First-principles data

When InP4N7 (Pmn21) is calculated with r²SCAN with spin–orbit coupling, the spin splitting of the valence band is 2 meV and the spin-orbit-induced spin splitting in the conduction band is 0.00 meV.
When InSe3 (P1) is calculated with r²SCAN with spin–orbit coupling, the spin splitting of the valence band is 71 meV and the spin-orbit-induced spin splitting in the conduction band is 30 meV.